At the a learned potential, harmonic, on a structure that the potential relaxed and DFT didn't level, triclinic MnAlTaO5 (P-1, triclinic) shows a minimum optical mode frequency at Γ from a machine-learning force field (MLFF, imaginary modes negative) of 54 cm-1, a ML-potential frequency of the top Gamma-point phonon excluding the LO shift of 966 cm-1, a phonon ω_min over cell-doubling q (ML potential, < 0 if imaginary) of 24 cm-1, a largest imaginary phonon frequency from a machine-learning potential (given as negative, 0 if none) of 0 cm-1, a highest phonon frequency from a machine-learned interatomic potential of 993 cm-1 and an average phonon frequency from a machine-learning interatomic potential of 392 cm-1.